crystal & space group & method & unit-cell volume (Z = 4) [Å³] \\
\hline
Rb2MnI6 & Fm-3m & DFT (r2SCAN) & 1455 \\